DFT results

crystal, symmetry, case, functional, largest spin moment on one atom [μB], median energy of the optical transitions [eV], energy relative to the unstrained cell [meV/atom], shear stress [GPa]
CuF3, C2/m, +3% shear strain between [010] and [001], rev-vdW-DF2, 1.029, 2.710, 0.328, 0.271